Crystal, Space group, Theory, Result
Sr2Pt4AuSb3, P-4m2, DFT-r2SCAN, nearest neighbours (Pt–Sb) 2.58 Å; nearest neighbours (Pt–Au) 2.69 Å; nearest neighbours (Sr–Au) 3.47 Å
K2Na2Sm4Ta2O13, C2/c, DFT-r2SCAN, nearest neighbours (Ta–O) 1.84 Å; nearest neighbours (Na–O) 2.27 Å; nearest neighbours (Sm–O) 2.35 Å; nearest neighbours (K–O) 2.80 Å
SrCaIr2N2, P-4m2, DFT-r2SCAN, nearest neighbours (Ir–N) 1.87 Å; nearest neighbours (Ca–N) 2.56 Å; nearest neighbours (Sr–N) 2.75 Å
FrCaBiCl6, P312, r²SCAN+rVV10, nearest neighbours (Bi–Cl) 2.72 Å; nearest neighbours (Ca–Cl) 2.73 Å; nearest neighbours (Fr–Cl) 3.51 Å
Rb3CuHg2Cl8, P-3m1, r²SCAN+rVV10, nearest neighbours (Hg–Cl) 2.40 Å; nearest neighbours (Cu–Cl) 2.47 Å; nearest neighbours (Rb–Cl) 3.10 Å
ScCoGa5, P4/mmm, DFT-r2SCAN, nearest neighbours (Co–Ga) 2.42 Å; nearest neighbours (Ga–Ga) 2.57 Å; nearest neighbours (Sc–Ga) 2.86 Å
BaAgRhF6, P312, DFT-r2SCAN, nearest neighbours (Rh–F) 1.99 Å; nearest neighbours (Ag–F) 2.42 Å; nearest neighbours (Ba–F) 2.61 Å
PaIr3, Pm-3m, DFT-r2SCAN, nearest neighbours (Pa–Ir) 2.87 Å
Mn3TeO8, Cmc21, r²SCAN+U, nearest neighbours (Mn–O) 1.88 Å; nearest neighbours (Te–O) 1.91 Å
Y3Sb5O12, I-43m, DFT-r2SCAN, nearest neighbours (Sb–O) 1.96 Å; nearest neighbours (Y–O) 2.24 Å
Nb2MnSi3, P63/mmc, DFT-r2SCAN, nearest neighbours (Mn–Si) 2.38 Å; nearest neighbours (Nb–Nb) 2.75 Å
LiMnIrH6, F-43m, DFT-r2SCAN, nearest neighbours (Ir–H) 1.65 Å; nearest neighbours (Li–H) 2.33 Å; nearest neighbours (Mn–H) 2.33 Å
NiPdPt, Cmcm, DFT-r2SCAN, nearest neighbours (Ni–Ni) 2.44 Å; nearest neighbours (Ni–Pd) 2.47 Å; nearest neighbours (Ni–Pt) 2.59 Å
In2GaPuBr6, R3, r²SCAN+rVV10, nearest neighbours (Pu–Br) 2.87 Å; nearest neighbours (Ga–Br) 3.04 Å; nearest neighbours (In–Br) 3.27 Å
Ca3Hf2TaN6, C2/m, DFT-r2SCAN, nearest neighbours (Ta–N) 2.15 Å; nearest neighbours (Hf–N) 2.21 Å; nearest neighbours (Ca–N) 2.43 Å
In3SbO7, Cmcm, DFT-r2SCAN, nearest neighbours (Sb–O) 1.95 Å; nearest neighbours (In–O) 2.13 Å